Calculated properties

1. S (Pm-3m), at 1.5 GPa: HSE12s density of states N(E) averaged over approximately E_F ± 0.2 eV 0.366 states/eV per atom
2. Sr4PdAu3 intermetallic (Pmm2, #25), uniaxially strained by +1.5% along [001], zero transverse strain: TM (remark: doubtful) density of states N(E) averaged over approximately E_F ± 0.2 eV 0.502 states/eV per atom
3. lanthanum cobalt lithium carbide La2CoLiC (P4/mmm, #123): DFT-r2SCAN density of states N(E) averaged over approximately E_F ± 0.2 eV 0.525 states/eV per atom, polycrystalline shear modulus in the Voigt-Reuss-Hill approximation 38.99 GPa, VRH-averaged elastic modulus E 99.98 GPa, elastic constant C11 153.0 GPa, elastic constant C12 27.36 GPa, elastic constant C13 23.14 GPa
4. MnPt4Cd3 (Pmmm): DFT (LDA) density of states N(E) averaged over approximately E_F ± 0.2 eV 0.293 states/eV per atom, spin polarisation in the vicinity of the Fermi level -12.08 %, largest atomic spin magnetic moment 3.810 μ_B
5. CsCl-type lead telluride, at 1.5 GPa: DFT (LDA) density of states N(E) averaged over approximately E_F ± 0.2 eV 0.640 states/eV per atom, average Fermi velocity 7.327 10⁵ m/s
6. V3Cu intermetallic (Cmmm, #65): DFT (LDA) density of states N(E) averaged over approximately E_F ± 0.2 eV 0.954 states/eV per atom, average Fermi velocity 3.150 10⁵ m/s
7. rhodium tantalum oxide RhTaO4 (Cmmm, #65): DFT (LDA) density of states N(E) averaged over approximately E_F ± 0.2 eV 0.230 states/eV per atom
8. niobium tungsten tin sulfide NbWSnS6 (Cm, #8): rVV10 density of states N(E) averaged over approximately E_F ± 0.2 eV 0.412 states/eV per atom